Simulation summary

formula & symmetry & theory & one-dimensional r.m.s. amplitude of vibration of antimony atoms at 298 K [Å] & one-dimensional r.m.s. amplitude of vibration of boron atoms at 298 K [Å] & one-dimensional r.m.s. amplitude of vibration of oxygen atoms at 298 K [Å] & one-dimensional r.m.s. amplitude of vibration of fluorine atoms at 298 K [Å] \\
\hline
SbB2O4F & P32 & DFT (r2SCAN) & 0.075 & 0.074 & 0.084 & 0.121 \\